Calculated properties

With PET-OMat-S (machine-learned potential), we obtain for monoclinic As4Ba2Mg2Sr in C2/m a cell volume V (18 atoms) of 524.1 Å³. Calculations on orthorhombic Mn2O5Pb2 in Pnma with r²SCAN+U yield a cell volume V (36 atoms) of 482.0 Å³. Calculations on trigonal ClI2Na3 in P-3m1 with SevenNet-0 (machine-learned potential) yield a cell volume V of 183.2 Å³ and a number of atoms in the cell of 6. Calculations on orthorhombic F2Sr with r²SCAN+rVV10 yield a cell volume V (Z = 4) of 173.2 Å³.